Re(10-11) (P6_3/mmc)/MgTiO3(01-12) (R-3) interface by r²SCAN+rVV10 (remark: this method failed a lab check: work of separation) => ideal work of separation (W_sep) 2.19 J m-2
In(110) (I4/mmm)/Ir(100) (Fm-3m) interface, lattice match 3 by r²SCAN+rVV10 => ideal work of separation (W_sep) 3.81 J m-2, minimum distance across the interface d_min 2.69 Å, work function of In minus that of Ir -1.62 eV
Ba4Sb2O(001) (I4/mmm)/AlNbO4(20-1) (C2/m) interface by r²SCAN+rVV10 => ideal work of separation (W_sep) 0.73 J m-2, minimum distance across the interface d_min 2.55 Å, interfacial dipole energy 0.98 eV
MoGe2(001) (Pnma)/NbB(010) (Cmcm) interface, lattice match 2 by r²SCAN+rVV10 => ideal work of separation (W_sep) 4.60 J m-2, minimum distance across the interface d_min 2.44 Å, work function of MoGe2 minus that of NbB 0.156 eV
MoO2(101) (P4_2/mnm)/NbSb2(20-1) (C2/m) interface by r²SCAN+rVV10 => ideal work of separation (W_sep) 1.18 J m-2, minimum distance across the interface d_min 2.04 Å
ThO2(111) (Fm-3m)/TlErS2(0001) (R-3m) interface by r²SCAN+rVV10 => ideal work of separation (W_sep) 0.271 J m-2, minimum distance across the interface d_min 3.48 Å, interfacial dipole energy 0.266 eV
Ta(111) (Im-3m)/BiTi8O7(010) (Cmmm) interface by r²SCAN+rVV10 => ideal work of separation (W_sep) 2.71 J m-2, minimum distance across the interface d_min 2.15 Å, work function of Ta minus that of BiTi8O7 0.63 eV
R-3c Al2O3(01-12) on Cmcm InPO4(010) by r²SCAN+rVV10 => ideal work of separation (W_sep) 0.776 J m-2, minimum distance across the interface d_min 1.85 Å, interfacial dipole energy 0.240 eV